Compound, Symmetry, Method, Result
GaCu2AgTe4, I-42m, DFT (PBEsol), unit cell volume 428.9 Å³; number of formula units Z 2
LaMnSbO, P4/nmm, DFT (PBE), cell volume V 170.5 Å³; number of formula units Z 2
CaNaBr3, R-3, r2SCAN+rVV10, unit cell volume (hexagonal axes) 915.0 Å³; number of formula units Z 6
CePb2RbBr8, P2/m, r2SCAN+U, cell volume V (Z = 1) 470.9 Å³; volume per atom 39.24 Å³
Al4N3P, Cm, DFT (PBEsol), volume of the conventional unit cell 201.6 Å³; number of atoms in the cell 16
zirconium(IV) sulfide, R-3m, PET-OMat-S+D3(BJ) (machine-learned potential), "cell volume V (hexagonal axes, 18 atoms) 397.2 Å³"
BiCs2OF5, I4mm, DFT (r2SCAN), unit cell volume 406.5 Å³; number of atoms in the cell 18; volume per atom 22.59 Å³
NiNb3Si4, Pm, MACE-MPA-0 (machine-learned potential), unit cell volume 116.8 Å³; number of formula units Z 1
SnFeF6, R-3, PET-OMat-S (machine-learned potential), "unit cell volume (hexagonal axes, 24 atoms) 363.5 Å³"
PdMoW2, P4/nmm, hybrid DFT (HSE06), unit cell volume 123.0 Å³; number of atoms in the cell 8
Zn4Mn3Mo, P4/mmm, PET-OMat-S (machine-learned potential), unit cell volume (8 atoms) 112.8 Å³
Zr2AgAl, P4/mmm, AM05, unit cell volume 75.35 Å³; number of formula units Z 1